Within r2SCAN+U, Na4UMo4O16 (I4_1/a) is found to have a vibrational entropy (50 K) of 50 J/(mol K), a vibrational entropy (100 K) of 168 J/(mol K), a vibrational entropy (200 K) of 395 J/(mol K), a vibrational entropy (298 K) of 570 J/(mol K), a vibrational entropy (600 K) of 943 J/(mol K) and a vibrational entropy (1000 K) of 1242 J/(mol K).

Within r²SCAN, MgCrIr2 (P4/mmm) is found to have an energy above hull of 10 meV/atom, a cohesive energy of 5.18 eV/atom, a states at Fermi level of 0.26 per eV per atom, an unenhanced Sommerfeld coefficient of 2.44 mJ/(mol K²), a density of 13.5 g/cm³ and a formation energy with spin-orbit coupling of -0.300 eV/atom.

Within PBEsol+DMFT, Ir3RuO8 (Immm) is found to have an electronic heat capacity coefficient γ of 17.82 mJ/(mol K²).

Within PBEsol+DMFT, a nanosheet of VPt2S4Te2 (C2/m) (2 ML) is found to have an electronic heat capacity coefficient γ of 67.239 mJ/(mol K²).

Within r²SCAN, Ca3WN3 (Cmcm) is found to have an energy above hull of 22 meV/atom, a cohesive energy of 5.17 eV/atom, a states at Fermi level of 0.34 per eV per atom, an unenhanced Sommerfeld coefficient of 5.67 mJ/(mol K²), a density of 4.97 g/cm³ and a formation energy with spin-orbit coupling of -1.079 eV/atom.

Within r²SCAN, Mg2CoZn3 (R-3m) is found to have an energy above hull of 0.0 meV/atom, a cohesive energy of 2.22 eV/atom, a states at Fermi level of 0.36 per eV per atom, an unenhanced Sommerfeld coefficient of 5.10 mJ/(mol K²) and a density of 5.55 g/cm³.

AgZnGaSe3 (Cm) was studied in r2SCAN+rVV10, where its isochoric heat capacity (50 K) equals 57.0 J/(mol K), its isochoric heat capacity (100 K) equals 103.2 J/(mol K), its isochoric heat capacity (200 K) equals 134.4 J/(mol K), its isochoric heat capacity (298 K) equals 142.2 J/(mol K), its isochoric heat capacity (600 K) equals 147.6 J/(mol K) and its isochoric heat capacity (1000 K) equals 148.8 J/(mol K).

Within PET-OMAD-S (machine-learned potential), Y3InO (Pm-3m) is found to have a lowest optical phonon at the zone centre (negative if imaginary) of 113.5 cm⁻¹, a mean linear thermal expansion coefficient at 300 K of 10.96 10⁻⁶/K, a mean Grüneisen parameter at 300 K of 1.532, a heat capacity at constant pressure at 300 K of 116.80 J/(mol K) and an entropy at 298.15 K of 165.55 J/(mol K).

Within PBEsol+DMFT, VAu (P4/nmm) is found to have an electronic heat capacity coefficient γ of 16.136 mJ/(mol K²).

Cu2ScInO4 (P-3m1) was studied in r²SCAN, where its isochoric heat capacity (50 K) equals 35.2 J/(mol K), its isochoric heat capacity (100 K) equals 73.6 J/(mol K), its isochoric heat capacity (200 K) equals 128.8 J/(mol K), its isochoric heat capacity (298 K) equals 158.4 J/(mol K), its isochoric heat capacity (600 K) equals 187.2 J/(mol K) and its isochoric heat capacity (1000 K) equals 195.2 J/(mol K).

Within r²SCAN, θ-Fe4Al13 (C2/m) is found to have an energy above hull of 0.0 meV/atom, a cohesive energy of 4.07 eV/atom, a states at Fermi level of 0.21 per eV per atom, an unenhanced Sommerfeld coefficient of 8.3 mJ/(mol K²) and a density of 3.98 g/cm³. Measurements on it find a density of 3.8415 g/cm³ (monoclinic, single crystal, X-ray).

MnRhZn6 (P-6m2) was studied in r²SCAN, where its energy above hull equals 27 meV/atom, its cohesive energy equals 2.41 eV/atom, its states at Fermi level equals 0.30 per eV per atom, its unenhanced Sommerfeld coefficient equals 5.68 mJ/(mol K²) and its density equals 8.37 g/cm³.

Li5Ba3Cu2 (P4/mbm) was studied in r2SCAN, harmonic, at constant volume, where its harmonic heat capacity at 298 K by r2SCAN equals 234 J/(mol K).

Within r²SCAN, alpha-zirconium (Zr) is found to have an energy above hull of 12 meV/atom, a cohesive energy of 5.68 eV/atom, a states at Fermi level of 0.76 per eV per atom, an unenhanced Sommerfeld coefficient of 1.80 mJ/(mol K²) and a density of 6.45 g/cm³. Measurements on it find a cohesive energy of 609 kJ/mol (atomisation enthalpy), a Sommerfeld coefficient of 2.77 mJ/(mol K²) (α, A3) and a density of 6.5 g/cm³ (α, hcp, 298 K).

Within PBEsol+DMFT, TiTa3Zr2N6 (R32) is found to have an electronic heat capacity coefficient γ of 11.70 mJ/(mol K²).

Within r²SCAN, Mo3NiPtN (P2_13) is found to have an energy above hull of 0.0 meV/atom, a cohesive energy of 5.73 eV/atom, a states at Fermi level of 0.28 per eV per atom, an unenhanced Sommerfeld coefficient of 4.02 mJ/(mol K²), a density of 12.13 g/cm³ and a formation energy with spin-orbit coupling of -0.392 eV/atom.